Simulation summary

Formula; Space group; Case; Functional; Remark; Result; expt.
CrO6PtY; P-31c; -; r²SCAN; -; theoretical density 6.69 g/cm3; -
Au4Ba2Ga3Zn; P-4m2; -; r²SCAN; -; theoretical density 9.75 g/cm3; -
B4CoFe3; Amm2; -; r²SCAN; -; "theoretical density 7.01 g/cm3; signed distance to the hull of all other phases (positive above) 23 meV per atom; E_coh 5.68 eV per atom; density of states at the Fermi energy 0.36 per eV per atom"; -
Ge3O4Sn; I4mm; -; r2SCAN+rVV10; -; "theoretical density 5.703 g/cm3; average nearest-neighbor distance 2.066 Å; a-axis lattice constant 5.102 Å; lattice parameter c 8.964 Å; mean bond length at the Sn site for 4-fold coordination 2.215 Å; mean bond length at the Ge site for 4-fold coordination 2.054 Å"; -
O4Sr2Zr; Pbca; -; r²SCAN; -; "theoretical density 5.08 g/cm3; E_coh 6.35 eV per atom"; -
anhydrous magnesium sulfate; I-4; -; HSE06; -; "theoretical density 1.896 g/cm3; average nearest-neighbor distance 1.536 Å; a-axis lattice constant 5.252 Å; lattice parameter c 7.643 Å; ⟨d⟩ from the S site to its 4 NNs 1.458 Å"; MgSO4 (Cmcm): density = 2.93 g/cm³
amorphous As42Se58; -; -; r2SCAN+rVV10; a learned potential made the glass; "density (d) 4.447 g/cm3; elastic modulus 15.371 GPa; ⟨CN⟩ 2.420; mean nearest-neighbour bond distance 2.430 Å; formation energy relative to the pure elements -0.040 eV per atom"; -
amorphous Se58Ge35Ga7; -; -; r2SCAN+rVV10; a learned potential made the glass; "density (d) 4.542 g/cm3; elastic modulus 24.501 GPa; ⟨CN⟩ 2.878; mean nearest-neighbour bond distance 2.431 Å; formation energy relative to the pure elements -0.242 eV per atom"; -
CsCl-type caesium bromide; -; -; r²SCAN; -; "theoretical density 4.37 g/cm3; E_coh 3.03 eV per atom"; density = 4.44 g/cm³ (CsCl type, 293 K), cohesive energy = 143.4 kcal/mol (298 K)
GaLa2Pd3Sn4; P-4m2; -; r²SCAN; -; theoretical density 8.26 g/cm3; -
amorphous ZrO2-Ta2O5-Al2O3 (molar ratio 67.5:22.5:9.9); -; -; r2SCAN+rVV10; a learned potential made the glass; "density (d) 6.094 g/cm3; elastic modulus 115.316 GPa; mean coordination of the cations 5.964; mean nearest-neighbour bond distance 2.041 Å; formation energy relative to the pure elements -3.357 eV per atom"; -
C5H4O3N2S2; P-1; -; r2SCAN+rVV10; -; "theoretical density 1.99 g/cm3; signed distance to the hull of all other phases (positive above) 160 meV per atom; E_coh 4.92 eV per atom"; -
gamma-TeO2; P212121; -; r²SCAN; -; "theoretical density 5.58 g/cm3; signed distance to the hull of all other phases (positive above) -64 meV per atom; E_coh 3.71 eV per atom"; "TeO2 (P41212): cohesive energy = 3.57 eV per atom (heats of formation); TeO2 (paratellurite, P41212): density = 6 g/cm³ (293 K)"
LiMoO3; R3c; -; r²SCAN; -; "theoretical density 4.90 g/cm3; signed distance to the hull of all other phases (positive above) 68 meV per atom; E_coh 5.34 eV per atom; density of states at the Fermi energy 0.29 per eV per atom"; -
HfTiSi; P-62m; -; r²SCAN; -; "theoretical density 8.23 g/cm3; signed distance to the hull of all other phases (positive above) -28 meV per atom; E_coh 6.04 eV per atom; density of states at the Fermi energy 0.42 per eV per atom"; -
amorphous Fe72Si15Ta13; -; -; r²SCAN; a learned potential made the glass; "density (d) 8.924 g/cm3; ⟨CN⟩ 12.605; mean nearest-neighbour bond distance 2.626 Å; formation energy relative to the pure elements -0.024 eV per atom"; -
YAgSe2; P3m1; -; r²SCAN; -; "theoretical density 5.584 g/cm3; average nearest-neighbor distance 2.677 Å; a-axis lattice constant 4.195 Å; lattice parameter c 6.922 Å; average first-shell bond length around the Se site 2.801 Å"; YAgSe2 (orthorhombic, AgErSe2 type, P212121): density = 5.79 g/cm³ (X-ray density)
YAlC; Cmcm; -; rev-vdW-DF2; -; "theoretical density 4.37 g/cm3; signed distance to the hull of all other phases (positive above) -14 meV per atom; density of states at the Fermi energy 0.13 per eV per atom"; -
Na2W4O13; P21; -; r²SCAN; -; "theoretical density 6.35 g/cm3; E_coh 5.97 eV per atom"; -
Ir4Si3; Ia-3d; -; r²SCAN; -; "theoretical density 14.67 g/cm3; signed distance to the hull of all other phases (positive above) 122 meV per atom; E_coh 6.64 eV per atom; density of states at the Fermi energy 0.28 per eV per atom"; -
B2MnMo2; P4/mbm; -; r²SCAN; -; "theoretical density 8.36 g/cm3; signed distance to the hull of all other phases (positive above) -64 meV per atom; E_coh 5.87 eV per atom; density of states at the Fermi energy 0.33 per eV per atom"; -
amorphous Fe69Ni17P14; -; -; r²SCAN; "a learned potential made the glass; some cells are partly ordered"; mass per unit volume 7.48 g/cm3; -
niobium(IV) selenide; R3m; -; r2SCAN+D3(BJ); -; "theoretical density 6.384 g/cm3; average nearest-neighbor distance 2.596 Å; a-axis lattice constant 3.471 Å; lattice parameter c 37.52 Å; mean bond length at the Nb site for 6-fold coordination 2.596 Å"; NbSe2 (hexagonal, high-temperature form): density = 6.46 g/cm³
MoN2Sc; F-43m; -; r²SCAN; -; "theoretical density 6.66 g/cm3; signed distance to the hull of all other phases (positive above) -24 meV per atom; E_coh 6.20 eV per atom"; -
BaIr2S4; P21/m; no spin; r²SCAN; -; "theoretical density 7.13 g/cm3; E_coh 5.01 eV per atom; density of states at the Fermi energy 0.053 per eV per atom"; -
Hf4N8Sc3; C2/m; -; r²SCAN; -; "theoretical density 8.77 g/cm3; signed distance to the hull of all other phases (positive above) 79 meV per atom; E_coh 7.02 eV per atom; density of states at the Fermi energy 0.11 per eV per atom"; -
Al15Cu2Ga3La5; I4mm; -; r²SCAN; -; theoretical density 4.71 g/cm3; -
B2Cu2S3Se; C2; -; r²SCAN; -; "theoretical density 4.57 g/cm3; signed distance to the hull of all other phases (positive above) 21 meV per atom; E_coh 4.32 eV per atom"; -
Mo3S7; Cmcm; -; r2SCAN+rVV10; -; "theoretical density 4.14 g/cm3; E_coh 4.62 eV per atom"; -
Cu2Mn2Mo3O12; P2_12_12_1; -; r2SCAN+U; -; "theoretical density 4.78 g/cm3; signed distance to the hull of all other phases (positive above) 40 meV per atom"; -
Al2BeN4Si; Pc; -; r2SCAN+rVV10; -; "theoretical density 3.28 g/cm3; signed distance to the hull of all other phases (positive above) 20 meV per atom; E_coh 5.97 eV per atom"; -
amorphous Si0.69Mg0.31O0.46N0.82; -; -; r2SCAN+rVV10; a learned potential made the glass; mass per unit volume 2.90 g/cm3; -